Simulation summary

Compound  Space group  Method  Volume of the unit cell (Z = 1) [Å³]
TaWAl  #187  PW91  51.08